compound & symmetry & theory & result \\
\hline
ThCr2Si2-type LaCo$_2$Si$_2$ & - & DFT-LDA & unit cell volume (10 atoms) 152.2 Å³ \\
β-cristobalite SiO$_2$ & I-42d & MACE-MPA-0 (machine-learned potential) & volume of the conventional unit cell 189.5 Å³; number of formula units Z 4 \\
LaGa2 & P6/mmm & MS2 & unit-cell volume (3 atoms) 70.28 Å³; volume per atom 23.43 Å³ \\
Mo6IrPt & Pm-3 & r2SCAN meta-GGA & unit cell volume 123.7 Å³; number of atoms in the cell 8; volume per atom 15.47 Å³ \\
TaVSi2P2 & P4mm & HISS & volume of the unit cell (Z = 1) 82.62 Å³ \\
K$_2$ZnSi & Cmcm & r2SCAN meta-GGA & volume of the unit cell (Z = 4) 485.8 Å³; volume per atom 30.36 Å³ \\
Ba$_4$N$_2$Te & P2/m & r2SCAN meta-GGA & unit cell volume 239.7 Å³; number of atoms in the cell 7 \\
RbNiO$_6$I & P312 & revTPSS & cell volume 140.6 Å³; number of formula units Z 1 \\